Calculated properties

Ba2CaUO6 [C2/m], niobium dopant on a uranium site by r2SCAN with HSE06 band edges -> E_ZPL (electron capture, initial charge 0) 3.07 eV, relaxation energy E_rel (electron capture, initial charge 0) 1.05 eV, average phonon energy ⟨ħω⟩ for electron trapping at a defect of charge 0 45 meV, lower bound on the Huang–Rhys factor S for electron capture in charge state 0 23.3, classical activation energy for non-radiative electron capture by a centre of charge 0 0.97 eV, photoluminescence peak energy for radiative recombination of a conduction-band electron with the defect in charge state 0 2.02 eV
Ti4TaN4 [I4/m], face: (0 0 1) by DFT (r2SCAN) -> surface energy weighted by Wulff facet area fractions 1.74 J/m2, fractional area of the dominant set of symmetry-equivalent faces on the Wulff polyhedron 65 %, flatness of the equilibrium crystal shape 1.08, elongation of the equilibrium crystal habit 1, Wadell sphericity of the Wulff polyhedron 0.81, formation energy of a 5-nanometer particle -1.525 eV/atom